First-principles data

We ran DFT-r2SCAN on Pd5BH4 in I4, no. 79 and found that its magnetic moment is 0.00 μB per formula unit.
When VSbO3 in P4mm, no. 99 is calculated with DFT (LDA) (remark: not the ground state), the total magnetic moment is 0.00 μB/formula unit.